Computed values

1. LaZrAg2Sb2 (P-3m1): AM05 volume of the unit cell 137.2 Å³, number of formula units Z 1
2. KSr3VAs4 (R3m): PBE unit-cell volume (hexagonal axes, 27 atoms) 811.6 Å³
3. NiFeTe<sub>2</sub> (P-3m1): r2SCAN cell volume V 80.72 Å³, number of formula units Z 1
4. Sr2ZrAu3Sb4 (P-4m2): MACE-MPA-0 (machine-learned potential) unit-cell volume 265.2 Å³, number of formula units Z 1, volume per atom 26.52 Å³
5. AlB7N8 (P-6m2): PET-OMat-S+D3(BJ) (machine-learned potential) cell volume V (Z = 1) 163.2 Å³
6. SrLaPt<sub>2</sub>P<sub>2</sub> (P-3m1): vdW-DF-cx conventional cell volume 128.1 Å³, number of formula units Z 1, volume per atom 21.35 Å³
7. Na<sub>3</sub>GaP<sub>2</sub>O<sub>8</sub> (C2/m): SevenNet-0+D3(BJ) (machine-learned potential) unit cell volume 311.8 Å³, number of formula units Z 2
8. Ag24Sb7CS32 (Cm): r2SCANh volume of the conventional unit cell 2998 Å³, number of atoms in the cell 128
9. C (Ia-3): PBE cell volume V (16 atoms) 89.41 Å³, volume per atom 5.588 Å³
10. AlSi<sub>3</sub>C<sub>4</sub>H (P-3m1): r2SCAN conventional cell volume 187.9 Å³, number of formula units Z 2
11. Ga<sub>2</sub>TeSe (P-6m2): SevenNet-0+D3(BJ) (machine-learned potential) unit-cell volume 217.1 Å³, number of formula units Z 2, volume per atom 27.14 Å³
12. SrFe<sub>2</sub>PbO<sub>6</sub> (P4/mmm): MACE-MPA-0 (machine-learned potential) volume of the unit cell 122.6 Å³, number of atoms in the cell 10
13. CrMoN<sub>2</sub> (P3m1): PET-OMat-S (machine-learned potential) volume of the unit cell (8 atoms) 73.51 Å³
14. Y<sub>2</sub>Zn<sub>6</sub>Mg (P-3m1): PBEsol volume of the conventional unit cell (Z = 1) 164.0 Å³
15. Zr<sub>2</sub>Ta<sub>3</sub>C<sub>5</sub> (I4/mmm): MACE-MPA-0 (machine-learned potential) cell volume V (20 atoms) 237.7 Å³
16. NbAu<sub>2</sub> (Fd-3m): PBEsol unit cell volume (24 atoms) 423.2 Å³
17. Bi12GeO20 (I23): rev-vdW-DF2 unit-cell volume 1060 Å³, number of formula units Z 2
18. rock-salt GaTe (Fm-3m): r2SCAN+rVV10 conventional cell volume 197.7 Å³, number of atoms in the cell 8
19. GaAlSTeSe (P1): LDA volume of the conventional unit cell (Z = 2) 250.5 Å³
20. ZrIn<sub>15</sub>As<sub>16</sub> (I-42m): r2SCAN+rVV10 cell volume (Z = 2) 1808 Å³
21. orthorhombic CsPbBr<sub>3</sub> (Pnma): r2SCAN+rVV10 conventional cell volume 776.2 Å³, number of formula units Z 4
22. ordered NaGeCl<sub>1.5</sub>Br<sub>1.5</sub> (P-4m2): SevenNet-l3i5 (machine-learned potential) volume of the conventional unit cell (10 atoms) 308.1 Å³, volume per atom 30.81 Å³
23. ordered Cs<sub>0.5</sub>Li<sub>0.5</sub>Br<sub>0.5</sub>Cl<sub>0.5</sub> (P4/nmm): PBE conventional cell volume 258.3 Å³, number of atoms in the cell 8
24. PbZnSe<sub>2</sub> (I-42d): r2SCAN volume of the unit cell 436.4 Å³, number of formula units Z 4